Mg2Pt2H in Cmce | PBEsol | unit-cell volume (Z = 4) 260.4 Å³ | volume per atom 13.02 Å³
TiSi in Cmmm | PET-OMat-S (machine-learned potential) | unit-cell volume 58.48 Å³ | number of atoms in the cell 4 | volume per atom 14.62 Å³
InZr3Bi5 in P6/mmm | PBEsol | unit-cell volume (Z = 1) 272.7 Å³
Mn6Bi2P in P-62m | MACE-MPA-0 (machine-learned potential) | unit-cell volume (9 atoms) 141.8 Å³